DFT results

Within r²SCAN, BaRhSnGe₂ (I4mm) is found to have a shear modulus of 38.9 GPa, a Young's modulus of 100 GPa, a Poisson ratio of 0.29, a density of 7.27 g/cm³, a hydrostatic bulk modulus of 79.8 GPa and a universal anisotropy index of 0.00.
C₇H₆NNaO₃S₂ (P2₁2₁2₁) was studied in r2SCAN + spin-orbit coupling, where its valence spin splitting equals 0.00 meV and its conduction spin splitting equals 0.00 meV.
CoCu₂ (P3̄m1) was studied in OFR2, where its calculated band gap equals 0.00 eV.
the rubidium lead fluoride(112̄0) surface (R3c) was studied in r2SCAN+rVV10, where its surface energy equals 0.28 J/m2.
Within r²SCAN, Pr₃WO₆Cl₃ (P6₃/m) (calculated at 600 K) is found to have a lattice thermal conductivity of 1.8 W/(m K), an isotopically pure lattice thermal conductivity of 1.8 W/(m K), a lattice thermal conductivity in 100 nm grains of 1.6 W/(m K), a lattice thermal diffusivity of 0.73 mm²/s, an isochoric heat capacity of 2.48 MJ/(m³ K) and a heat capacity weighted anharmonic linewidth percent of frequency of 4.5.
Within r²SCAN, Ni–Mg–Si metallic glass (69 at.% Ni, 12 at.% Mg and 19 at.% Si) (remark: a learned potential made the glass) is found to have a density of 6.97 g/cm³.
Within PBE0, P on Si's site next to interstitial F in alpha-quartz SiO2 (P3221) (remark: F_i can rearrange into a lower defect) is found to have a binding energy (positive if they attract) (P_Si(+1) + F_i(0) → P_Si–F_i(+1)) of 0.03 eV.
Within r2SCAN0, KInBr₃ (R3) is found to have a calculated band gap of 3.30 eV.
MgCd₃S₄ (R3m) ((101̄0)-plane biaxial strain: -1.5%) was studied in HSE, where its lattice constant c equals 39.77 Å, its density equals 4.163 g/cm³, its mean distance to the nearest neighbour equals 2.497 Å, its shortest distance from Mg to its first shell of neighbours equals 2.431 Å, its longest distance from Mg to its first shell of neighbours equals 2.489 Å and its strain normal to the (10-10) plane equals 1.578 %.
monolayer PtS2 on Pt(100) was studied in r2SCAN+rVV10, where its unrelaxed work of separation equals 1.903 J/m², its spacing equals 2.08 Å, its work function of the contact equals 5.818 eV and its change of vacuum level on adding the sheet equals -0.436 eV.
rhombohedral RbSmSe₂(101̄1) on cubic GaAs(110) was studied in r2SCAN+rVV10, where its work of separation equals 0.192 J/m², its shortest distance across equals 3.34 Å and its interface dipole equals -0.730 eV.
Ba₂Sb₂O₇ (Imma) was studied in r²SCAN, where its mean on site force constant (Ba) equals 124 N/m, its mean on site force constant (Sb) equals 504 N/m and its mean on site force constant (O) equals 189 N/m.
Within r2SCAN+rVV10, Cs₃NpO₂Cl₄ (C2/c) is found to have a shear modulus of 7.9 GPa, a Young's modulus of 20.8 GPa, a Poisson ratio of 0.32, a density of 4.29 g/cm³, a hydrostatic bulk modulus of 18.7 GPa and a universal anisotropy index of 1.2.
a trigonal TiSe₂(0001) contact on rhombohedral CdCl₂(0001) was studied in r2SCAN+rVV10 with HSE06 band edges (remark: this method failed a lab check: a barrier's change between two metals on one substrate), where its electron barrier equals 1.36 eV and its hole barrier equals 3.50 eV.
FrICl₂ (R3̄m) was studied in r2SCAN+rVV10 shifted to the HSE06 gap, where its refractive index at long wavelengths equals 1.94, its electronic permittivity equals 3.78, its refractive index at 589 nm equals 2.01, its birefringence at long wavelengths equals 0.624, its birefringence at 589 nm equals 0.730 and its onset of direct absorption at 1 per μm equals 3.64 eV.
KCa(NH₂)₃ (P2₁/c) was studied in r2SCAN shifted to the HSE06 gap, where its refractive index at 589 nm (along b) equals 1.63, its refractive index at 589 nm (perpendicular to the bc plane) equals 1.63 and its refractive index at 589 nm (along c) equals 1.71.